First-principles data

Within PBEsol+DMFT, the manganese silicide Mn<sub>8</sub>Si (I4/mmm) is found to have a Sommerfeld constant of 50.787 mJ/(mol K²).
NiAuSn intermetallic (I4/mmm) was studied in PBEsol+DMFT, where its Sommerfeld constant equals 6.234 mJ/(mol K²).
TiZn6 (R-3m) was studied in PBEsol+DMFT, where its Sommerfeld constant equals 9.793 mJ/(mol K²).
Within PBEsol+DMFT, TaCrIr<sub>6</sub> intermetallic (P4/mmm) is found to have a Sommerfeld constant of 30.528 mJ/(mol K²).
Within PBEsol+DMFT, Ta<sub>10</sub>VMo intermetallic (C2/m) is found to have a Sommerfeld constant of 39.64 mJ/(mol K²).
the barium cobalt nickel phosphide BaCoNiP<sub>2</sub> (I-4m2) was studied in PBEsol+DMFT, where its Sommerfeld constant equals 12.645 mJ/(mol K²).
Co<sub>2</sub>Pt<sub>3</sub> intermetallic (Fmmm) was studied in PBEsol+DMFT, where its Sommerfeld constant equals 95.90 mJ/(mol K²).
Within PBEsol+DMFT, the scandium niobium oxide Sc<sub>5</sub>Nb<sub>2</sub>O<sub>12</sub> (C2/m) (with the lattice vectors of La<sub>5</sub>Nb<sub>2</sub>O<sub>12</sub>) is found to have a Sommerfeld constant of 6.19 mJ/(mol K²).
Within PBEsol+DMFT, CoAl<sub>2</sub>Cu intermetallic (P4/mmm) is found to have a Sommerfeld constant of 9.804 mJ/(mol K²).
the titanium cobalt germanide TiCoGe (P-62m) (uniaxial [11-20] strain of -3.6%, laterally clamped) was studied in PBEsol+DMFT, where its Sommerfeld constant equals 7.848 mJ/(mol K²).
TiTaPtAl<sub>5</sub> intermetallic (Pmm2) was studied in PBEsol+DMFT, where its Sommerfeld constant equals 9.056 mJ/(mol K²).
VP (vanadium phosphide) (P6<sub>3</sub>/mmc) (wurtzite input cell) was studied in PBEsol+DMFT, where its Sommerfeld constant equals 5.310 mJ/(mol K²).